1. Sc2HfCu2 in P-3m1: HSEsol unit-cell volume 95.23 Å³, number of formula units Z 1, volume per atom 19.05 Å³
2. AlFe₄Hf₃ in R3̄m: HSE unit-cell volume (hexagonal axes, Z = 3) 342.9 Å³
3. HfIr₂Sc₂ in P3̄m1: GGA-PBEsol unit-cell volume (Z = 1) 96.58 Å³
4. Sr3In2Si2 in Immm: r²SCAN unit-cell volume (Z = 2) 422.4 Å³
5. CdMgSe₃Zn in P6₃mc: GGA-PBEsol unit-cell volume 306.1 Å³, number of formula units Z 2
6. PtSeTe in P3m1: r²SCAN unit-cell volume 71.15 Å³, number of formula units Z 1
7. H₄SY₂ in R3̄m: PET-OMat-S+D3(BJ) (machine-learned potential) unit-cell volume (hexagonal axes) 241.9 Å³, number of atoms in the cell 21
8. AlGaIn₂S₆ in P1: r²SCAN unit-cell volume 245.5 Å³, number of formula units Z 1
9. C6FI2N3O6 in C2: r2SCAN+D4 unit-cell volume 584.7 Å³, number of atoms in the cell 36
10. Ca₆Ge₂O in P2₁/c: r²SCAN unit-cell volume (Z = 2) 451.3 Å³, volume per atom 25.07 Å³
11. RhSi in P2₁/c: optB86b-vdW unit-cell volume 106.4 Å³, number of formula units Z 4
12. Ag₂Mg₃Rh in P4/mmm: vdW-DF unit-cell volume (Z = 1) 108.8 Å³
13. Sb₃Y₅Zn in P6₃/mcm: r2SCAN+rVV10 unit-cell volume (Z = 2) 458.3 Å³
14. alpha-cristobalite O₂Si: PET-OMat-S (machine-learned potential) unit-cell volume (Z = 4) 183.2 Å³, volume per atom 15.27 Å³
15. AgKNa₄Sb₂ in R3̄m: GGA-PBEsol unit-cell volume (hexagonal axes, 24 atoms) 696.7 Å³, volume per atom 29.03 Å³
16. Ag₃Au₃In₅Sn in P3m1: N12 unit-cell volume (12 atoms) 271.1 Å³, volume per atom 22.59 Å³
17. CdLi₂Sb in Fm3̄m: r2SCAN+rVV10 unit-cell volume (Z = 4) 304.6 Å³
18. BIr₂ in Pnnm: GGA-PBEsol unit-cell volume (6 atoms) 73.37 Å³
19. AgF₈Pb in P1̄: r²SCAN unit-cell volume (Z = 2) 291.2 Å³
20. B₃N₆NaTh₂ in C2/c: GGA-PBEsol unit-cell volume (Z = 4) 575.5 Å³, volume per atom 11.99 Å³
21. HISe₂Y₂ in Pmm2: GGA-PBEsol unit-cell volume (Z = 1) 139.5 Å³, volume per atom 23.25 Å³
22. V6AlGe in Pm-3: r²SCAN unit-cell volume 107.8 Å³, number of atoms in the cell 8
23. NiO₄W in P2/c: GGA-PBE unit-cell volume (Z = 2) 130.7 Å³
24. GeO₄Si in I4̄: DFT-LDA unit-cell volume (12 atoms) 178.4 Å³
25. AlN₄Y₃ in P4̄3m: GGA-PBE unit-cell volume (8 atoms) 129.5 Å³
26. Cs₄OPt₂ in C2/m: r2SCAN+rVV10 unit-cell volume (Z = 2) 393.5 Å³
27. Cu₃Nb in P4/mmm: DFT-LDA unit-cell volume (4 atoms) 50.00 Å³
28. Na2MgI4 in I4/mmm: LAK unit-cell volume (14 atoms) 548.9 Å³
29. NbS in P6̄m2: SevenNet-0 (machine-learned potential) unit-cell volume (Z = 1) 31.69 Å³, volume per atom 15.84 Å³
30. rock-salt BrK: GGA-PBEsol unit-cell volume 281.7 Å³, number of formula units Z 4, volume per atom 35.21 Å³
31. Al₃InLa₄Zn₄ in Pm: MACE-MPA-0 (machine-learned potential) unit-cell volume (12 atoms) 288.7 Å³
32. eta-NRu₂Zr₄: r²SCAN unit-cell volume (Z = 16) 1889 Å³